Formula	Space group	Case	Functional	Result
skutterudite cobalt triphosphide	-	holes	HSE06 + SOC	thermopower at 900 K for a doping level of 1e+18 cm⁻³ 61 μV/K; thermopower at 900 K for a doping level of 1e+19 cm⁻³ 108 μV/K; thermopower at 900 K for a doping level of 1e+20 cm⁻³ 78 μV/K
orthorhombic CaLa2O4	Pnma, #62	holes	HSE06 + SOC	thermopower at 900 K for a doping level of 1e+18 cm⁻³ 756 μV/K; thermopower at 900 K for a doping level of 1e+19 cm⁻³ 558 μV/K; thermopower at 900 K for a doping level of 1e+20 cm⁻³ 361 μV/K; thermopower at 900 K for a doping level of 1e+21 cm⁻³ 171 μV/K
Rb3ScCl6	Fm-3m	electrons	HSE06 + SOC	thermopower at 900 K for a doping level of 1e+18 cm⁻³ -807 μV/K; thermopower at 900 K for a doping level of 1e+19 cm⁻³ -609 μV/K; thermopower at 900 K for a doping level of 1e+20 cm⁻³ -410 μV/K; thermopower at 900 K for a doping level of 1e+21 cm⁻³ -210 μV/K
CaBO2(OH)	P21/c	electrons	HSE06 + SOC	thermopower at 900 K for a doping level of 1e+18 cm⁻³ -553 μV/K; thermopower at 900 K for a doping level of 1e+19 cm⁻³ -356 μV/K; thermopower at 900 K for a doping level of 1e+20 cm⁻³ -171 μV/K
orthorhombic perovskite zinc metagermanate	-	electrons	HSE06 + SOC	thermopower at 900 K for a doping level of 1e+18 cm⁻³ -468 μV/K; thermopower at 900 K for a doping level of 1e+19 cm⁻³ -273 μV/K; thermopower at 900 K for a doping level of 1e+20 cm⁻³ -108 μV/K
In2S3	I41md	electrons	HSE06 + SOC	thermopower at 900 K for a doping level of 1e+18 cm⁻³ -487 μV/K; thermopower at 900 K for a doping level of 1e+19 cm⁻³ -292 μV/K; thermopower at 900 K for a doping level of 1e+20 cm⁻³ -122 μV/K
tetragonal MgGaAlS4	I-4, #82	holes	HSE06 + SOC	thermopower at 900 K for a doping level of 1e+18 cm⁻³ 868 μV/K; thermopower at 900 K for a doping level of 1e+19 cm⁻³ 669 μV/K; thermopower at 900 K for a doping level of 1e+20 cm⁻³ 471 μV/K; thermopower at 900 K for a doping level of 1e+21 cm⁻³ 272 μV/K
tetragonal RhTaO4	I41md, #109	electrons	HSE06 + SOC	thermopower at 900 K for a doping level of 1e+18 cm⁻³ -764 μV/K; thermopower at 900 K for a doping level of 1e+19 cm⁻³ -566 μV/K; thermopower at 900 K for a doping level of 1e+20 cm⁻³ -368 μV/K; thermopower at 900 K for a doping level of 1e+21 cm⁻³ -178 μV/K